DFT results

According to r²SCAN, the (001) surface of Sr2Bi2O7 in Imma (ending in half a plane of O over half a plane of Sr2Bi2, half a plane of O and O) has a surface energy γ of 1.2 J/m².

According to r²SCAN, NiZr2N2 in I4/mmm has a CIELAB lightness of 66, a redness (a*) of 0.00, a color parameter b* of 3 and a chroma C* of 3.

According to r2SCAN+U, triclinic LiMnO5As in No. 2 (300 K) has a κph of 6.8 W/mK, a κL (isotopically pure) of 6.8 W/mK, a polycrystalline lattice thermal conductivity (100 nm grain size) of 5.0 W/mK, a lattice thermal diffusivity αL of 2.4 mm²/s, a volumetric specific heat at constant volume of 2.84 MJ/(m³ K) and a heat-capacity-weighted mean anharmonic linewidth relative to frequency (%) of 2.5.

According to r²SCAN, tetragonal iron aluminum germanide (FeAlGe) in No. 107 has a crystal density of 6.58 g cm⁻³, an E_hull (compound itself excluded from the hull) of 121 meV per atom, an atomization energy per atom of 4.09 eV/atom and a density of states at the Fermi level of 0.23 per eV per atom.

At the r2SCAN+U level, rhombohedral bismuth cobalt oxide (Bi4Co6O19) in No. 146 shows a theoretical band gap Eg of the nonmetallic spin channel of 1.51 eV.

At the r²SCAN level, ScTi2Sb in Cmcm shows an average Bader volume of Sc of 12.8 Å3, an average Bader volume of Ti of 16.3 Å3 and an average Bader volume of Sb of 35.5 Å3.

According to r2SCAN+rVV10, La6P3Se2S in C2/m has a distance between the nearest lanthanum and phosphorus atoms of 2.95 Å, a distance between the nearest lanthanum and sulfur atoms of 3.04 Å and a distance between the nearest lanthanum and selenium atoms of 3.08 Å.

According to r²SCAN, a neutral La_i center in hexagonal lanthanum palladium arsenide (La2PdAs2) in No. 194 (supercell size: 30 atoms) has a largest displacement magnitude among host-lattice atoms of 0.565 Å.